First-principles data

At the HSE06 level, Ag2P2O7 (C2/m) shows a conventional cell volume (22 atoms) of 286.6 Å³.

According to r²SCAN, Ir(OH)$_{3}$ (P2$_{1}$2$_{1}$2$_{1}$) has a conventional cell volume of 210.8 Å³ and a number of formula units Z of 4.

According to PBEsol, orthorhombic PbPtO₃ (Cmcm, #63) has a conventional cell volume (20 atoms) of 257.7 Å³.

According to SevenNet-l3i5 (machine-learned potential), InGaAs$_{2}$ (P3m1) has a conventional cell volume of 107.1 Å³ and a number of atoms in the cell of 4.

According to r²SCAN, RuAl5 (I4/mcm) has a conventional cell volume (Z = 4) of 396.7 Å³.

At the PBE level, CaCu$_{3}$Os$_{4}$O$_{12}$ (Im$\bar{3}$) shows a conventional cell volume (40 atoms) of 428.3 Å³.

According to LDA, AlB$_{3}$N$_{4}$ (P$\bar{6}$m2) has a conventional cell volume (Z = 1) of 80.05 Å³.

According to r²SCAN, matlockite-type SrFBr (P4/nmm) has a conventional cell volume of 131.9 Å³ and a number of atoms in the cell of 6.

According to r²SCAN, Hf3Ti3MoW2Cu3 (Imm2) has a conventional cell volume of 389.5 Å³, a number of formula units Z of 2 and a volume per atom of 16.23 Å³.

At the Stillinger-Weber (force field) level, CdZnSe$_{2}$ (P$\bar{4}$m2) shows a conventional cell volume of 100.5 Å³, a number of formula units Z of 1 and a volume per atom of 25.11 Å³.

At the mBEEF level, MgCdZn$_{2}$Se$_{4}$ (P$\bar{4}$2m) shows a conventional cell volume (8 atoms) of 204.3 Å³.

At the PBEsol level, CuZr (Cmcm) shows a conventional cell volume of 135.3 Å³, a number of formula units Z of 4 and a volume per atom of 16.91 Å³.